Computed values

Compound; Space group; Case; Functional; Remark; Result
U2CoC2; I4/mmm; -; PBEsol; -; ΔEf -0.17 eV atom⁻¹
AlYPd2; P4/mmm; -; r2SCAN+rVV10; -; volume 17.3 Å^3/atom
C14H11N3O5; P-1; -; r2SCAN+rVV10; -; volume 10.1 Å^3/atom
Mn3CoRh12; P4/mmm; -; r2SCAN; -; "electric field gradient (EFG) Vzz at cobalt nuclei 3.30 ×10²¹ V/m²; electric field gradient asymmetry η at the cobalt nucleus 0.00; Co NQCC (absolute value) 33.5 MHz; highest Co NQR frequency 7.18 MHz"
YAl7N8; Cm; (001) surface, ending in YAlN2 over Al2N2, from the bulk band edges; HSE06; -; E_vac − E_CBM -0.68 eV
AlIn5Sb6; P31m; -; PET-MAD-S 1.6 (machine-learned potential); -; ΔEf -0.23 eV atom⁻¹
Mg3Rh2IrIn3; P-62m; -; r2SCAN; -; "Rh 4d partial density of states at the Fermi level per eV per Rh atom 0.58; Ir 5d partial density of states at the Fermi level per eV per Ir atom 0.33; In 5s partial density of states at the Fermi level per eV per In atom 0.091; In 5p partial density of states at the Fermi level per eV per In atom 0.51"
ordered Cd0.25Zn0.5Hg0.25Se0.25Te0.75; Cm; (001) in-plane biaxial strain of +2%; r2SCAN; -; volume 30.7 Å^3/atom
MnScAsO6; P312; -; r2SCAN+U; -; "rigidity modulus 107 GPa; elastic modulus 271 GPa"
BaAg2SiTeS3; P1; -; r2SCAN+rVV10; -; "electric field gradient (EFG) Vzz at tellurium nuclei 32.5 ×10²¹ V/m²; electric field gradient asymmetry η at the tellurium nucleus 0.97"
CaLaPd8B2; P6/mmm; -; r2SCAN; -; "mean Bader charge on calcium atoms 1.45 e; mean Bader charge on lanthanum atoms 1.66 e; mean Bader charge on palladium atoms -0.41 e; mean Bader charge on boron atoms 0.10 e"
P2TeSe6; R3; -; r2SCAN+rVV10; without LO-TO splitting; top zone-centre optical mode 468 1/cm
Ba4ZnPu3O12; P-1; -; r2SCAN+U; -; "5f orbital population per Pu atom (occupied states) 4.8; band center ε_5f − E_VBM of occupied Pu states -1.77 eV; 2p orbital population per O atom (occupied states) 4.9; band center ε_2p − E_VBM of occupied O states -2.76 eV"
CsSrF3; R-3c; -; r2SCAN; -; "ab-plane hole mass 6.7 m0; hole mass parallel to the c-axis 6.9 m0"
K2Cu3US5; Cmcm; -; r2SCAN; -; bulk modulus K 39 GPa
InPSe2S2; P1; for T = 300 K; r2SCAN+rVV10; -; "κL along a in a single 100 nm grain 1.7 W/(m K); grain-interior phonon thermal conductivity parallel to b at 100 nm grain size 1.6 W/(m K); κL along c in a single 100 nm grain 2.0 W/(m K)"
RbAgTe; P63/mmc; -; r2SCAN+rVV10; -; "E_hull 0.0 meV atom⁻¹; cohesive energy 2.91 eV atom⁻¹; density 5.32 g/cm3; ΔHf (incl. SOC) -0.741 eV atom⁻¹"
ordered Ba0.5Sr0.5AgTeF; P4mm; iodine substitutional on tellurium, 1a site, fractional coordinates 0, 0, 0.81, growth limit where the defect forms most readily; r2SCAN with HSE06 band edges; further charges may be stable; formation energy at the VBM for charge state -1 4.09 eV
CuInF6; R-3; -; HSE06; -; "high-frequency dielectric constant ε∞ 2.83; optical refractive index 1.68; birefringence 0.042; optical reflectivity at photon energies below Eg 0.065; electronic part of the polarisability (αel) 9.04 Å³ per formula unit"
I4/mmm In(101) on P63/mmc AlTi4N3(0001); -; -; r2SCAN+rVV10; -; "work of interfacial separation 3.10 J m-2; minimum interfacial distance 2.81 Å; contact potential across the interface -0.934 eV"
La2Pd2O7; Fd-3m; -; r2SCAN; -; calculated direct band gap 1.21 eV
La5RuSn3; P63/mcm; -; r2SCAN; -; N(EF) with SOC 0.72 per eV per atom
MgIn2Ge; P4/mmm; -; r2SCAN; -; worst-axis ρ0λ 8.64 ×10⁻¹⁶ Ω m²
K3Ce3ThSe8; R-3m; -; r2SCAN+rVV10; -; "E_hull 24 meV atom⁻¹; cohesive energy 4.92 eV atom⁻¹; density 4.68 g/cm3; ΔHf (incl. SOC) -1.999 eV atom⁻¹"